When BaIr$_2$P$_2$ (space group I4/mmm, tetragonal) is calculated with r²SCAN, the square root of the per-axis mean-square displacement (MSD) of Ba at 0 K is 0.041 Å, the square root of the per-axis mean-square displacement (MSD) of Ir at 0 K is 0.030 Å and the square root of the per-axis mean-square displacement (MSD) of P at 0 K is 0.046 Å.